MACE-MPA-0 (machine-learned potential) gives B20 AlPt a lowest optical phonon at the zone centre (negative if imaginary) of 85.70 cm⁻¹.
r2SCAN+rVV10 gives the 121Sb Mössbauer spectrum of InSbS₃ (C2/m) an isomer shift against InSb (Sb) of -6.77 mm/s, a quadrupole coupling (Sb) of 5.23 mm/s, a field gradient Vzz (Sb) of -11.9 ×10²¹ V/m² and a field gradient's asymmetry (Sb) of 0.06.
r2SCAN+U gives TiGaSbO₆ (P4₂nm) a bulk modulus of 222 GPa.
r2SCAN+rVV10 gives ordered In₀.₂₅Al₀.₇₅As (R3m) a bulk modulus of 72 GPa.
r2SCAN with HSE06 band edges predicts that Si vacancy in Mg2SnSiP4 (I-4) has a transition level above valence band (+2/+1) of 0.46 eV, a transition level below conduction band (+2/+1) of 1.88 eV, a transition level above valence band (+1/0) of 0.70 eV, a transition level below conduction band (+1/0) of 1.64 eV, a transition level above valence band (0/-2) of 1.92 eV and a transition level below conduction band (0/-2) of 0.43 eV.
r²SCAN gives Al₂CuIr₂MnV₂ (P-4m2) a field gradient Vzz (V) of 1.04 ×10²¹ V/m², a field gradient's asymmetry (V) of 0.98, a quadrupole coupling size (V) of 1.31 MHz, a highest NQR line (V) of 0.252 MHz, a field gradient Vzz (Cu) of -0.56 ×10²¹ V/m² and a field gradient's asymmetry (Cu) of 0.00.
r2SCAN+rVV10 gives TiAlOx glass (Ti:Al = 70:30) (remark: a learned potential made the glass) a density of 3.723 g/cm³, a Young's modulus of 136.099 GPa, a mean coordination of the cations of 5.348, a mean bond length of 1.906 Å and a formation energy of -3.264 eV/atom.
LDA predicts that Ir₃RuSr₈ (Pm-3m) (+1% axial strain in the [111] direction) has a volume of 28.6 Å³/atom.
r²SCAN predicts that Sn₂PdLa (P2₁/m) has a quadrupole coupling size (Pd) of 24.6 MHz and a highest NQR line (Pd) of 7.38 MHz.
r²SCAN gives Ni₂Zr₂Ge (C2/c) a volume of 15.8 Å³/atom.
r2SCAN+U gives Fe₂PO₄Cl (C2/c) a bulk modulus of 94 GPa.
r²SCAN gives Zn₈Sc (I4/mmm) a field gradient Vzz (Sc) of -0.25 ×10²¹ V/m², a field gradient's asymmetry (Sc) of 0.00, a quadrupole coupling size (Sc) of 1.32 MHz and a highest NQR line (Sc) of 0.283 MHz.
r²SCAN predicts that natroxalate (sodium ethanedioate) has an elastic constant (C44) of 22.2 GPa, an elastic constant (C55) of 17.0 GPa, an elastic constant (C66) of 17.5 GPa, an elastic constant (C15) of 2.3 GPa, an elastic constant (C25) of 2.9 GPa and an elastic constant (C35) of 14.5 GPa.
r²SCAN gives AgNbP₂O₈ (C2/m) a static dielectric constant of 10.2.
r²SCAN gives Ni₇Ge (P-6m2) an elastic constant (C11) of 336 GPa, an elastic constant (C12) of 136 GPa, an elastic constant (C13) of 149 GPa, an elastic constant (C33) of 331 GPa and an elastic constant (C44) of 60.2 GPa.
HSE06+BSE predicts that Bi₂CsF₇ (Cmmm) (+0.75% axial strain in the [001] direction) has a binding energy of the lowest direct exciton of 0.980 eV, an energy of the lowest bright exciton of 3.858 eV and a refractive index at 589 nm with excitons of 1.894.
r2SCAN+rVV10 gives Ia-3 La2O3(110) on Cmc21 ZrGeTe4(010) a work of separation of 0.523 J/m², a shortest distance across of 2.08 Å and an interface dipole of -1.78 eV.
r2SCAN+rVV10 gives C7H11N3O3 (P-1) a hole mass (at 3° from a) of 4.5 m_e and a hole mass (at 5° from the normal to the ac plane) of 5.1 m_e.
PBEsol gives ordered In₀.₇₅Al₀.₂₅P₀.₅As₀.₅ (C2) (remark: without LO-TO splitting) a highest zone-center phonon of 407 cm-1.
r²SCAN gives Pd₃FeMn (C2/m) an electrons per atom (filled shells, Mn 3d) of 5.4, a band centre from the Fermi level (filled shells, Mn 3d) of -3.47 eV, an electrons per atom (filled shells, Fe 3d) of 6.4, a band centre from the Fermi level (filled shells, Fe 3d) of -3.66 eV, an electrons per atom (filled shells, Pd 4d) of 9.4 and a band centre from the Fermi level (filled shells, Pd 4d) of -3.21 eV.
r²SCAN predicts that RuNiGe₄ (I4/mcm) has a reflectance (450 nm) of 47 %, a reflectance (550 nm) of 44 %, a reflectance (633 nm) of 46 % and a reflectance (650 nm) of 47 %.
r2SCAN+U predicts that MnCaTeO₆ (P312) has a mean phonon frequency (Ca) of 201 cm-1, a mean phonon frequency (Mn) of 353 cm-1, a mean phonon frequency (Te) of 253 cm-1 and a mean phonon frequency (O) of 476 cm-1.
vdW-DF3-opt2 predicts that silver(I) iodate (R3m) has a lowest optical phonon at the zone centre (negative if imaginary) of -90.43 cm⁻¹.
In experiments on the interface of Si with CuInS2, the valence band offset is 0.08 eV (in size, core-level XPS). r2SCAN+rVV10 predicts that tetragonal CuInS₂(110) on cubic Si(110) has a valence offset (film less substrate) of -0.17 eV.
r2SCAN+U predicts that Co3(C2O4)(SeO3)2 (C2/m) (at 300 K) has a cubic forces at classical thermal displacements percent of harmonic of 14, a four phonon percent of heat carrying phonons scattering of 14 and a tunnelling percent of conductivity of 9.
r²SCAN predicts that GaRh₂Y₂ (Immm) has a nearest neighbours (Rh–Ga) of 2.55 Å and a nearest neighbours (Y–Rh) of 2.91 Å.
r2SCAN+SOC predicts that BiZnBa₂As (P2₁/m) (remark: The undoped crystal's own electrons and holes change the coefficient by 10 μV/K or more up to 10¹⁸ per cm³ at 600 K and up to 10¹⁹ at 900 K, and the second set's often at heavier doping and lower temperature too. Those values hang on the gap, and on giving electrons and holes the same relaxation time. r2SCAN usually makes a gap too narrow. HSE06 gives these bands a gap of 0.57 eV) has a undoped Seebeck coefficient (300 K) of 283 μV/K, a undoped Seebeck coefficient (600 K) of 138 μV/K and a undoped Seebeck coefficient (900 K) of 85 μV/K.
r²SCAN gives In₆Pd₆La (Immm) a unscreened plasma energy of free electrons of 3.42 eV, a least unscreened plasma energy over polarisations of 2.75 eV, a lowest plasmon of 11.99 eV, a plasmonic quality −ε1/ε2 at 633 nm of 0.20, a sunlight absorbed by an opaque piece of 37 % and a daylight through a 10 nm film of 26 %.
r²SCAN predicts that Pt₁₄RhNb (P4/mmm) has a theoretical band gap with spin-orbit coupling of 0.00 eV.
r2SCAN+rVV10 gives RbIn2AcBr6 (R3) an energy above hull of 102 meV/atom, a cohesive energy of 3.45 eV/atom, a density of 4.39 g/cm³ and a formation energy with spin-orbit coupling of -1.557 eV/atom.
PBEsol gives Pd₂ScAg₂ (C2/m) a volume of 16.3 Å³/atom.
r2SCANh predicts that Ca2Ge3O8 (C2/m) has a theoretical band gap of 4.89 eV.